First-principles data

Cu3InMn2 (space group Cmc2_1) was studied in PBE, where its total spin moment per formula unit equals 0.19 μB. Within r2SCAN+rVV10, Rh4Pd2Hg7Pb5 (space group Cm) is found to have a net magnetic moment of 0.00 μB per formula unit. Y3O3SeCl (space group R-3m) was studied in vdW-DF-cx, where its total spin moment equals 0.00 μB per formula unit. Within LDA, In4Mn (space group Im-3m) is found to have a net magnetic moment per formula unit of 0.00 μB.